DFT results

Sr2CuO2F2 in I4/mmm
functional: r²SCAN+U
volume of the unit cell (14 atoms): 201.0 Å³

TlCu2BSe4 in #82
functional: r2SCAN
volume of the unit cell (Z = 2): 337.4 Å³

Ti3Fe4P4 in Immm
functional: r2SCAN
volume of the unit cell (22 atoms): 267.5 Å³

MgCdSe2 in P4/mmm
functional: PET-OMAD-S (machine-learned potential)
volume of the unit cell: 85.84 Å³
number of formula units Z: 1

InRuZrSc in #99
functional: r2SCAN
volume of the unit cell: 78.00 Å³
number of formula units Z: 1
volume per atom: 19.50 Å³

HgCaBr2 in #166
functional: r2SCAN
volume of the unit cell (hexagonal axes): 440.9 Å³
number of formula units Z: 3

PdFe3 in #225
functional: PBE
volume of the unit cell (Z = 4): 208.3 Å³
volume per atom: 13.02 Å³

Pb3SrS4 in #166
functional: mBEEF
volume of the unit cell (hexagonal axes, 24 atoms): 653.1 Å³